h-BN in P63/mmc was studied in rev-vdW-DF2 (remark: doubtful: the differences between the cells may be largely numerical noise or rounding), where its lowest Γ-point phonon frequency excluding acoustic modes (imaginary reported as negative) equals 87.07 cm-1.

Within PBEsol, YbIn<sub>2</sub>Sb<sub>2</sub> in P-3m1 (same cell size and shape as YbCd<sub>2</sub>Sb<sub>2</sub>) is found to have a lowest Γ-point phonon frequency excluding acoustic modes (imaginary reported as negative) of 61.78 cm-1.

RbSrCO<sub>3</sub>F in P-6m2 (ε<sub>biax</sub> = +1% in the (10-10) plane) was studied in r2SCAN+D3(BJ)-ATM, where its lowest Γ-point phonon frequency excluding acoustic modes (imaginary reported as negative) equals 87.04 cm-1, its mean high-frequency relative permittivity equals 2.307 and its zero-frequency electronic refractive index (directional average) equals 1.519.

Within r²SCAN, Y<sub>2</sub>SiMoO<sub>8</sub> in I-4 (ε<sub>biax</sub> = +2.4% in the (001) plane, all other strains zero) is found to have a lowest Γ-point phonon frequency excluding acoustic modes (imaginary reported as negative) of 102.3 cm-1, a mean high-frequency relative permittivity of 4.257, a zero-frequency electronic refractive index (directional average) of 2.063 and an optical anisotropy Δn (n<sub>e</sub> − n<sub>o</sub>) of -0.086.

Within PET-OMat-S+D3(BJ) (machine-learned potential), MgSnO<sub>2</sub> in I4mm is found to have a lowest Γ-point phonon frequency excluding acoustic modes (imaginary reported as negative) of 204.6 cm-1.

BaCaMgAu<sub>2</sub> in I-4m2 was studied in PET-OMAD-S (machine-learned potential), where its lowest Γ-point phonon frequency excluding acoustic modes (imaginary reported as negative) equals 53.37 cm-1.

MgLu2O4 in Imma was studied in HSE06, where its lowest Γ-point phonon frequency excluding acoustic modes (imaginary reported as negative) equals 87.24 cm-1.

NbWSi<sub>2</sub>C<sub>4</sub> in P3m1 was studied in MACE-MPA-0 (machine-learned potential), where its lowest Γ-point phonon frequency excluding acoustic modes (imaginary reported as negative) equals -36.93 cm-1.

TiAl3-type TaNi<sub>3</sub> (ε<sub>biax</sub> = -1.2% in the (100) plane) was studied in HSE06, where its lowest Γ-point phonon frequency excluding acoustic modes (imaginary reported as negative) equals 169.6 cm-1.

Within HISS, MgRh<sub>2</sub>In in Fm-3m is found to have a lowest Γ-point phonon frequency excluding acoustic modes (imaginary reported as negative) of 184.9 cm-1.

Within SevenNet-l3i5 (machine-learned potential), Be5STe4 in R3m (+1% biaxial strain in the (10-10) plane) is found to have a lowest Γ-point phonon frequency excluding acoustic modes (imaginary reported as negative) of 43.27 cm-1.

Within LDA, MgPtSi in F-43m is found to have a lowest Γ-point phonon frequency excluding acoustic modes (imaginary reported as negative) of 213.6 cm-1.

Within PET-MAD-S 1.6+D3(BJ) (machine-learned potential), AlClBr<sub>2</sub> in P1 is found to have a lowest Γ-point phonon frequency excluding acoustic modes (imaginary reported as negative) of 78.22 cm-1.

CdZn<sub>3</sub>Se<sub>4</sub> in P-4m2 was studied in LDA, where its lowest Γ-point phonon frequency excluding acoustic modes (imaginary reported as negative) equals 44.79 cm-1.

Sc4TiVNi6 in C2/m (at 15 GPa) was studied in PBEsol, where its lowest Γ-point phonon frequency excluding acoustic modes (imaginary reported as negative) equals 38.99 cm-1.

Ti2WSn in Cmcm was studied in MACE-MPA-0 (machine-learned potential), where its lowest Γ-point phonon frequency excluding acoustic modes (imaginary reported as negative) equals 93.34 cm-1.